| Compound | Space group | Method | Cell volume V (Z = 4) [Å³] |
|---|---|---|---|
| InAlO$_{3}$ | Cm | MACE-MPA-0 (machine-learned potential) | 235.9 |